Computed values

formula	space group	theory	result
orthorhombic yttrium fluoride	-	DD-RSH-CAM with spin-orbit coupling	calculated DD-RSH-CAM Eg(min. direct) − Eg(fundamental) 0.00 eV
CdAlBr4	P-1	r²SCAN+rVV10	ΔHf -1.1 eV/atom